With r²SCAN+rVV10, we obtain for BaY2PdSe4 (Cmcm) a cell volume V (Z = 4) of 822.1 Å³ and a volume per atom of 25.69 Å³. Calculations on MgRuSb (Pnma) with DFT-r2SCAN yield a cell volume V (Z = 4) of 229.7 Å³. With DFT-r2SCAN, we obtain for CuPN$_2$ (I$\bar{4}$2d) a cell volume V of 153.1 Å³ and a number of formula units Z of 4. With SevenNet-l3i5 (machine-learned potential), we obtain for Zr$_4$Pt$_2$NiPd (Pm) a cell volume V (8 atoms) of 150.6 Å³. With DFT-r2SCAN, we obtain for Na$_2$MgH$_4$ (Pbam) a cell volume V of 168.1 Å³ and a number of atoms in the cell of 14. With DFT-PBEsol, we obtain for Na$_3$AuSe$_2$ (R$\bar{3}$c) a cell volume V (hexagonal axes) of 922.5 Å³ and a number of formula units Z of 6. With HISS, we obtain for Au7Ni (I4/mmm) a cell volume V of 266.3 Å³ and a number of atoms in the cell of 16. With DFT (LDA), we obtain for hexagonal WO3 (P6/mmm) a cell volume V (Z = 3) of 177.5 Å³.